DFT results

When hole transport in cubic Ba2BiSbO6 is calculated with r2SCAN+SOC, the peak τ-scaled power factor σS²/τ at 300 K is 27 ×10¹⁰ W/(m K² s), the peak τ-scaled power factor σS²/τ at 600 K is 54 ×10¹⁰ W/(m K² s) and the peak τ-scaled power factor σS²/τ at 900 K is 74 ×10¹⁰ W/(m K² s).
When n-type carriers in Ba3ZrSn2O9 in P-3m1 is calculated with HSE06+SOC, the peak τ-scaled power factor σS²/τ at 300 K is 2.5 ×10¹⁰ W/(m K² s), the peak τ-scaled power factor σS²/τ at 600 K is 6.8 ×10¹⁰ W/(m K² s) and the peak τ-scaled power factor σS²/τ at 900 K is 12 ×10¹⁰ W/(m K² s).
We ran HSE06+SOC on holes in X2-Y2SiO5 in C2/c and found that its peak τ-scaled power factor σS²/τ at 300 K is 12 ×10¹⁰ W/(m K² s) and its peak τ-scaled power factor σS²/τ at 600 K is 13 ×10¹⁰ W/(m K² s).
We ran HSE06+SOC on n-type carriers in Sr2SnBiP in P21/m and found that its peak τ-scaled power factor σS²/τ at 300 K is 6.0 ×10¹⁰ W/(m K² s), its peak τ-scaled power factor σS²/τ at 600 K is 19 ×10¹⁰ W/(m K² s) and its peak τ-scaled power factor σS²/τ at 900 K is 30 ×10¹⁰ W/(m K² s).
We ran r2SCAN+SOC on n-type carriers in CaB2S3O13 in P21/m and found that its peak τ-scaled power factor σS²/τ at 300 K is 3.2 ×10¹⁰ W/(m K² s) and its peak τ-scaled power factor σS²/τ at 600 K is 7.0 ×10¹⁰ W/(m K² s).
When hole transport in Sb2Se3 in Fdd2 is calculated with HSE06+SOC, the peak thermoelectric power factor per relaxation time at 300 K for a thermopower magnitude of 100 μV/K or more is 8.5 ×10¹⁰ W/(m K² s).
When hole transport in C10H26O6P2Sn in P-1 is calculated with r2SCAN+SOC, the peak τ-scaled power factor σS²/τ at 300 K is 4.4 ×10¹⁰ W/(m K² s), the peak τ-scaled power factor σS²/τ at 600 K is 4.0 ×10¹⁰ W/(m K² s) and the peak τ-scaled power factor σS²/τ at 900 K is 3.2 ×10¹⁰ W/(m K² s).
We ran HSE06+SOC on n-type carriers in InSiSe3 in P-31m and found that its peak τ-scaled power factor σS²/τ at 300 K is 6.1 ×10¹⁰ W/(m K² s), its peak τ-scaled power factor σS²/τ at 600 K is 20 ×10¹⁰ W/(m K² s) and its peak τ-scaled power factor σS²/τ at 900 K is 36 ×10¹⁰ W/(m K² s).
We ran r2SCAN+SOC on holes in Ba3B6O11F2 in P21 (remark: The holes are so heavy that they may hop rather than move in bands, which the calculation assumes) and found that its peak τ-scaled power factor σS²/τ at 300 K is 2.6 ×10¹⁰ W/(m K² s), its peak τ-scaled power factor σS²/τ at 600 K is 1.9 ×10¹⁰ W/(m K² s) and its peak τ-scaled power factor σS²/τ at 900 K is 1.5 ×10¹⁰ W/(m K² s).
We ran r2SCAN+SOC on holes in BiScTeO6 in P-31c and found that its peak τ-scaled power factor σS²/τ at 600 K is 20 ×10¹⁰ W/(m K² s) and its peak τ-scaled power factor σS²/τ at 900 K is 31 ×10¹⁰ W/(m K² s).
When n-type carriers in AgBiZrS4 in Imma is calculated with HSE06+SOC, the peak τ-scaled power factor σS²/τ at 300 K is 6.4 ×10¹⁰ W/(m K² s), the peak τ-scaled power factor σS²/τ at 600 K is 16 ×10¹⁰ W/(m K² s) and the peak τ-scaled power factor σS²/τ at 900 K is 24 ×10¹⁰ W/(m K² s).
When n-type carriers in K2SiAs2 in Ibam is calculated with r2SCAN+SOC, the peak τ-scaled power factor σS²/τ at 300 K is 9.1 ×10¹⁰ W/(m K² s), the peak τ-scaled power factor σS²/τ at 600 K is 27 ×10¹⁰ W/(m K² s) and the peak τ-scaled power factor σS²/τ at 900 K is 45 ×10¹⁰ W/(m K² s).
We ran HSE06+SOC on electrons in WO3 in P63/mcm and found that its peak τ-scaled power factor σS²/τ at 300 K is 10 ×10¹⁰ W/(m K² s), its peak τ-scaled power factor σS²/τ at 600 K is 28 ×10¹⁰ W/(m K² s) and its peak τ-scaled power factor σS²/τ at 900 K is 45 ×10¹⁰ W/(m K² s).
We ran r2SCAN+SOC on hole transport in olivine-type MgAl2S4 and found that its peak τ-scaled power factor σS²/τ at 300 K is 18 ×10¹⁰ W/(m K² s), its peak τ-scaled power factor σS²/τ at 600 K is 37 ×10¹⁰ W/(m K² s) and its peak τ-scaled power factor σS²/τ at 900 K is 46 ×10¹⁰ W/(m K² s).
When hole transport in MgB2C2 in Pnnm is calculated with HSE06+SOC, the peak τ-scaled power factor σS²/τ at 300 K is 5.8 ×10¹⁰ W/(m K² s), the peak τ-scaled power factor σS²/τ at 600 K is 28 ×10¹⁰ W/(m K² s) and the peak τ-scaled power factor σS²/τ at 900 K is 65 ×10¹⁰ W/(m K² s).
When n-type carriers in CuTaO3 in Pnma is calculated with r2SCAN+SOC (remark: The undoped crystal's own electrons and holes change the coefficient by 10 μV/K or more up to 10¹⁹ per cm³ at 900 K, and the second set's often at heavier doping and lower temperature too. Those values hang on the gap, and on giving electrons and holes the same relaxation time. r2SCAN usually makes a gap too narrow. HSE06 gives these bands a gap of 2.03 eV), the peak τ-scaled power factor σS²/τ at 300 K is 29 ×10¹⁰ W/(m K² s), the peak τ-scaled power factor σS²/τ at 600 K is 67 ×10¹⁰ W/(m K² s) and the peak τ-scaled power factor σS²/τ at 900 K is 100 ×10¹⁰ W/(m K² s).
When hole transport in InAlN2 in Pmc21 is calculated with r2SCAN+SOC, the peak τ-scaled power factor σS²/τ at 300 K is 8.0 ×10¹⁰ W/(m K² s), the peak τ-scaled power factor σS²/τ at 600 K is 22 ×10¹⁰ W/(m K² s) and the peak τ-scaled power factor σS²/τ at 900 K is 44 ×10¹⁰ W/(m K² s).
We ran HSE06+SOC on electrons in InAl3P4 in P-43m and found that its peak τ-scaled power factor σS²/τ at 300 K is 9.8 ×10¹⁰ W/(m K² s), its peak τ-scaled power factor σS²/τ at 600 K is 29 ×10¹⁰ W/(m K² s) and its peak τ-scaled power factor σS²/τ at 900 K is 60 ×10¹⁰ W/(m K² s).
When hole transport in CdGaSbSe in R3m is calculated with r2SCAN+SOC (remark: The undoped crystal's own electrons and holes change the coefficient by 10 μV/K or more up to 10¹⁸ per cm³ at 600 K and up to 10¹⁸ at 900 K, and the second set's often at heavier doping and lower temperature too. Those values hang on the gap, and on giving electrons and holes the same relaxation time. r2SCAN usually makes a gap too narrow. HSE06 gives these bands a gap of 0.74 eV), the peak τ-scaled power factor σS²/τ at 300 K is 2.8 ×10¹⁰ W/(m K² s), the peak τ-scaled power factor σS²/τ at 600 K is 9.8 ×10¹⁰ W/(m K² s) and the peak τ-scaled power factor σS²/τ at 900 K is 20 ×10¹⁰ W/(m K² s).
We ran r2SCAN+SOC on holes in Rb2(H3PO4)(SeO4) in Pc (remark: The holes are so heavy that they may hop rather than move in bands, which the calculation assumes) and found that its peak τ-scaled power factor σS²/τ at 300 K is 4.5 ×10¹⁰ W/(m K² s), its peak τ-scaled power factor σS²/τ at 600 K is 4.1 ×10¹⁰ W/(m K² s) and its peak τ-scaled power factor σS²/τ at 900 K is 3.5 ×10¹⁰ W/(m K² s).
We ran HSE06+SOC on hole transport in LuTa3O9 in P21/m and found that its peak τ-scaled power factor σS²/τ at 300 K is 25 ×10¹⁰ W/(m K² s), its peak τ-scaled power factor σS²/τ at 600 K is 32 ×10¹⁰ W/(m K² s) and its peak τ-scaled power factor σS²/τ at 900 K is 32 ×10¹⁰ W/(m K² s).
We ran r2SCAN+SOC on n-type carriers in SnSe5 in C2/m (remark: The undoped crystal's own electrons and holes change the coefficient by 10 μV/K or more up to 10¹⁸ per cm³ at 600 K and up to 10¹⁹ at 900 K, and the second set's often at heavier doping and lower temperature too. Those values hang on the gap, and on giving electrons and holes the same relaxation time. r2SCAN usually makes a gap too narrow. HSE06 gives these bands a gap of 0.76 eV) and found that its peak τ-scaled power factor σS²/τ at 300 K is 8.2 ×10¹⁰ W/(m K² s), its peak τ-scaled power factor σS²/τ at 600 K is 26 ×10¹⁰ W/(m K² s) and its peak τ-scaled power factor σS²/τ at 900 K is 48 ×10¹⁰ W/(m K² s).
When electrons in Ag3AsO4 in R3c is calculated with r2SCAN+SOC (remark: The undoped crystal's own electrons and holes change the coefficient by 10 μV/K or more up to 10¹⁹ per cm³ at 600 K and up to 10¹⁹ at 900 K, and the second set's often at heavier doping and lower temperature too. Those values hang on the gap, and on giving electrons and holes the same relaxation time. r2SCAN usually makes a gap too narrow. HSE06 gives these bands a gap of 1.40 eV), the peak τ-scaled power factor σS²/τ at 300 K is 2.9 ×10¹⁰ W/(m K² s), the peak τ-scaled power factor σS²/τ at 600 K is 7.8 ×10¹⁰ W/(m K² s) and the peak τ-scaled power factor σS²/τ at 900 K is 14 ×10¹⁰ W/(m K² s).
We ran r2SCAN+SOC on n-type carriers in CuGaTeSe in R3m (remark: The undoped crystal's own electrons and holes change the coefficient by 10 μV/K or more up to 10²¹ per cm³ at 300 K, up to 10²¹ at 600 K and up to 10²¹ at 900 K, and the second set's often at heavier doping and lower temperature too. Those values hang on the overlap, and on giving electrons and holes the same relaxation time. r2SCAN can close a real gap. HSE06 gives these bands no gap) and found that its peak τ-scaled power factor σS²/τ at 300 K is 19 ×10¹⁰ W/(m K² s), its peak τ-scaled power factor σS²/τ at 600 K is 41 ×10¹⁰ W/(m K² s) and its peak τ-scaled power factor σS²/τ at 900 K is 52 ×10¹⁰ W/(m K² s).